r2SCAN+rVV10 gives VP$_{2}$Se$_{6}$ (space group #146) a logarithmic derivative of the magnetic moment with respect to volume of -0.03 and a bulk modulus of 19.3 GPa. DFT-r2SCAN gives Sc$_{6}$SiTe$_{5}$ (space group #12) a logarithmic derivative of the magnetic moment with respect to volume of 11.5 and a bulk modulus of 62.3 GPa. DFT-r2SCAN predicts that AlFe$_{4}$ (space group #87) has a logarithmic derivative of the magnetic moment with respect to volume of 0.70 and a bulk modulus of 151 GPa. DFT-r2SCAN gives Ni$_{2}$Co$_{7}$La$_{3}$ (space group #166) a logarithmic derivative of the magnetic moment with respect to volume of 0.99 and a bulk modulus of 103 GPa. DFT-r2SCAN predicts that Ti2Bi (space group I4/mmm) has a logarithmic derivative of the magnetic moment with respect to volume of 0.91 and a bulk modulus of 74.4 GPa. DFT-r2SCAN gives Co$_{6}$MgAs$_{3}$P (space group #187) a logarithmic derivative of the magnetic moment with respect to volume of 4.00 and a bulk modulus of 168 GPa. DFT-r2SCAN gives RuFe$_{3}$Sc$_{2}$ (space group #194) a logarithmic derivative of the magnetic moment with respect to volume of 0.92 and a bulk modulus of 136 GPa. DFT-r2SCAN gives BiFe$_{6}$Y$_{12}$ (space group #204) a logarithmic derivative of the magnetic moment with respect to volume of 0.88 and a bulk modulus of 53.4 GPa. DFT-r2SCAN gives VPd5Au4 (space group P4/mmm) a logarithmic derivative of the magnetic moment with respect to volume of 1.64 and a bulk modulus of 168 GPa. DFT-r2SCAN gives ordered MnFeNiGa$_{0.5}$Al$_{0.5}$ (space group #115) a logarithmic derivative of the magnetic moment with respect to volume of 1.02 and a bulk modulus of 151 GPa. DFT-r2SCAN predicts that SnNi$_{4}$Mn (space group #12) has a logarithmic derivative of the magnetic moment with respect to volume of 0.91 and a bulk modulus of 166 GPa. DFT-r2SCAN predicts that CsMnC$_{3}$N$_{3}$ (space group #225) has a logarithmic derivative of the magnetic moment with respect to volume of 0.37 and a bulk modulus of 81.7 GPa. DFT-r2SCAN predicts that FeV$_{11}$ (space group #71) has a logarithmic derivative of the magnetic moment with respect to volume of 12.1 and a bulk modulus of 144 GPa. r2SCAN+rVV10 predicts that V$_{2}$CrTe$_{6}$ (space group #12) has a logarithmic derivative of the magnetic moment with respect to volume of 0.36 and a bulk modulus of 33.7 GPa. r2SCAN+rVV10 gives Gd$_{3}$SiI$_{3}$ (space group #214) a logarithmic derivative of the magnetic moment with respect to volume of 0.12 and a bulk modulus of 36.4 GPa. DFT-r2SCAN gives Fe$_{8}$VY$_{3}$ (space group #160) a logarithmic derivative of the magnetic moment with respect to volume of 0.79 and a bulk modulus of 106 GPa. DFT-r2SCAN predicts that Pd$_{3}$V$_{2}$ (space group #139) has a logarithmic derivative of the magnetic moment with respect to volume of 2.61 and a bulk modulus of 157 GPa. DFT-r2SCAN predicts that Al$_{5}$AuCo$_{4}$ (space group #123) has a logarithmic derivative of the magnetic moment with respect to volume of 2.90 and a bulk modulus of 168 GPa. DFT-r2SCAN gives Fe$_{2}$CoSe$_{4}$ (space group #8) a logarithmic derivative of the magnetic moment with respect to volume of 0.79 and a bulk modulus of 66.2 GPa. DFT-r2SCAN predicts that ScTi2Al3 (space group Imma) has a logarithmic derivative of the magnetic moment with respect to volume of 1.66 and a bulk modulus of 101 GPa. DFT-r2SCAN gives PtNi$_{2}$V (space group #119) a logarithmic derivative of the magnetic moment with respect to volume of 9.12 and a bulk modulus of 238 GPa. DFT-r2SCAN gives CuGd$_{2}$O$_{4}$ (space group #64) a logarithmic derivative of the magnetic moment with respect to volume of 0.04 and a bulk modulus of 128 GPa. DFT-r2SCAN gives In$_{4}$AgY$_{5}$ (space group #123) a logarithmic derivative of the magnetic moment with respect to volume of -0.83 and a bulk modulus of 62.6 GPa. DFT-r2SCAN gives Pt$_{3}$MnLa$_{2}$Sb$_{4}$ (space group #115) a logarithmic derivative of the magnetic moment with respect to volume of 0.46 and a bulk modulus of 103 GPa.